First-principles data

r2SCAN run on Ga₂TeSSe (Cc) finished: unit cell volume (20 atoms) = 578.8 Å³, volume per atom = 28.94 Å³
PET-MAD-S 1.6 (machine-learned potential) run on BeCu₃Se₂Te₂ (C2) finished: unit cell volume = 348.5 Å³, number of formula units Z = 2
r²SCAN+rVV10 run on BaTl₂ (P6₃/mmc) finished: unit-cell volume = 201.4 Å³, number of formula units Z = 2
SevenNet-l3i5 (machine-learned potential) run on Rb (rubidium) (P1) finished: unit cell volume = 763.3 Å³, number of atoms in the cell = 8, volume per atom = 95.42 Å³
PBEsol run on YSeF (yttrium fluoroselenide) (C2/m) finished: unit cell volume = 248.1 Å³, number of formula units Z = 4
LDA run on chalcopyrite magnesium silicon arsenide finished: unit cell volume = 363.2 Å³, number of formula units Z = 4
r2SCAN run on CsCo₂O(BO₃) (P-62c) finished: unit cell volume = 234.7 Å³, number of formula units Z = 2, volume per atom = 14.67 Å³
CHGNet 0.3.0 (machine-learned potential) run on La3Cu2O7 (I4/mmm) finished: conventional cell volume = 306.6 Å³, number of atoms in the cell = 24
r²SCAN+rVV10 run on MnSn₂O₂Cl₂ (C2/m) (remark: not the ground state) finished: unit-cell volume (14 atoms) = 279.4 Å³
r²SCAN+U+rVV10 run on W₂MoO₇ (P2₁/c) finished: unit cell volume = 468.4 Å³, number of formula units Z = 4
HSE06 run on SrCuAgGeS₃Se (P1) (remark: doubtful: this method may have relaxed the cell to another structure than the given one) finished: volume of the unit cell = 179.9 Å³, number of formula units Z = 1
rVV10 run on AlBAs2 (P-3m1) finished: cell volume V = 151.3 Å³, number of formula units Z = 2
r2SCAN run on Mn₄Co₂Si₃ (Amm2) finished: cell volume V = 218.2 Å³, number of atoms in the cell = 18
r2SCAN run on CsZr₂(AsO₄)₃ (R-3c) finished: unit-cell volume (hexagonal axes, 108 atoms) = 1782 Å³
r²SCAN+U run on MnRu₂O₆ (P-31m) finished: unit cell volume = 96.66 Å³, number of formula units Z = 1, volume per atom = 10.74 Å³
rev-vdW-DF2 run on MoPt₂Se₆ (C2/m) finished: unit cell volume = 380.4 Å³, number of atoms in the cell = 18, volume per atom = 21.13 Å³